Simulation summary

Within r2SCAN+rVV10, cubic Sn2BaTlO6 (Fm-3m) is found to have a ħω_p,a of 2.47 eV, a plasma frequency for light polarized along b of 2.47 eV, an unscreened plasma frequency along c of 2.47 eV and a largest principal value of the plasma frequency tensor of 2.47 eV. Within DFT (r2SCAN), orthorhombic Zn4AuY (Cmcm) is found to have a mean atomic volume of 18 Å^3/atom. monoclinic Mo2NpLiO8 (C2) was studied in r2SCAN+U, where its μ_Np equals 3.44 μ_B. Within DFT (r2SCAN), orthorhombic Au5Cu6Ni (Cmmm) is found to have an electronic density of states N(EF) with SO coupling of 0.27 per eV per atom. Within PET-OMat-S (machine-learned potential), tetragonal GaCuPt2 (P4/mmm) is found to have an E_f of -0.5 eV/atom. Within r2SCAN+U, YMnFeO5 (Pbam) is found to have a bulk elastic modulus of 183 GPa. A neutral Ge vacancy in SrGeTeO6 (P312) (Ge-rich) was studied in DFT (r2SCAN), where its Δμ_tot equals 0.0 μ_B. Within BEEF-vdW, hexagonal Ga5Ba (P6/mmm) (remark: doubtful: it includes the strain energy of another functional's geometry) is found to have an E_f of -0.3 eV/atom.